| formula | symmetry | system | method | remark | result |
|---|---|---|---|---|---|
| non-crystalline O66.67Ti33.33 | - | Cl in an interstitial position (Cl(i)), arithmetic mean over sites, Fermi level at EV, with respect to molecular Cl2 | DFT-HSE06 | this method failed its lab check; a learned potential made the glass | formation energy of the defect with charge +1 -0.41 eV; formation energy of the defect with charge 0 2.19 eV; formation energy of the defect with charge -1 3.54 eV |
| non-crystalline Ge37Sb33Se30 (at.%) | - | - | r2SCAN with HSE06's shift | a learned potential made the glass | n (λ = 1550 nm) 4.793 |
| monoclinic In4SeS4 | Cm | - | r2SCAN+rVV10 | - | V/N 24.8 Å3/atom |
| rhombohedral Li5CuAl2 | R3m | - | DFT-r2SCAN | - | total magnetic moment per atom 0.00 μB/atom |
| Sr2CdH6 | P-3m1 | - | DFT-r2SCAN | - | harmonic average of the effective mass of holes over crystal directions 0.425 m_0; G_VRH 33.96 GPa; modulus of elasticity (Hill average) 82.73 GPa; elastic stiffness constant C11 91.66 GPa; elastic stiffness constant C12 27.47 GPa |
| cubic Y3ScO | Pm-3m | - | DFT-r2SCAN | - | maximum local magnetic moment 0.84 μB; saturation magnetic polarisation Js 0.00 T; abs((N_↑ − N_↓)/(N_↑ + N_↓)) at EF 0.00 %; magnetic energy difference ΔE = E_other − EFM (lowest-energy other order) -62 meV per magnetic atom |
| orthorhombic SnCO3 | Pnma | - | r2SCAN with spin–orbit coupling | - | magnitude of the valence-band spin splitting 0.00 meV; coefficient α of the SOC-induced valence-band spin splitting 0.00 eV Å; spin splitting of the conduction band 0.00 meV; conduction-band spin-splitting coefficient α 0.00 eV Å |
| cubic MnCoNiAl | F-43m | - | DFT-r2SCAN | metallic, and in good metals electrons carry most of the heat | B/G 1.63; longitudinal elastic wave velocity (vl) 6.86 km s⁻¹; S-wave velocity VS 3.99 km s⁻¹; Debye sound velocity vD 4.42 km s⁻¹; θ_Debye 579 K; minimum lattice thermal conductivity κ_min 1.6 W/m·K |
| tetragonal BaMn2Bi2 | I4/mmm | - | r2SCAN+rVV10 | - | number of 6p electrons per bismuth atom in filled states 4.5; occupied Bi 6p band centre relative to the VBM -2.45 eV |
| hexagonal MgVMo3N6 | P6322 | double counting: fixed, bands: r2scan, kelvin: 600 | r2SCAN+DMFT at 600 K with a fixed double counting, paramagnetic | - | energy gap from paramagnetic DMFT 0.0 eV; largest screened local moment along one axis from paramagnetic DMFT 0.90 μB; largest equal-time local moment along one axis in DMFT 1.76 μB |
| tetragonal IrOCl3 | P42/mnm | - | r2SCAN+rVV10 | - | number of 5d electrons per iridium atom in filled states 6.7; centre of gravity of the occupied Ir 5d states with respect to the Fermi energy -4.32 eV; number of 2p electrons per oxygen atom in filled states 4.7; centre of gravity of the occupied O 2p states with respect to the Fermi energy -5.36 eV; number of 3p electrons per chlorine atom in filled states 5.2; centre of gravity of the occupied Cl 3p states with respect to the Fermi energy -2.45 eV |
| tetragonal Sr2BiCl2 | I4/mmm | - | SevenNet-0 (machine-learned potential) | - | V/N 33.2 Å3/atom |